Calculated properties

V2SiSb3 (P-4m2, No. 115) by SevenNet-l3i5 (machine-learned potential) → lowest optical phonon frequency at Γ (imaginary shown as negative) 80.50 cm⁻¹
β-tungsten, +1.5% (001) biaxial strain by spline MEAM (force field) → lowest optical phonon frequency at Γ (imaginary shown as negative) 56.66 cm⁻¹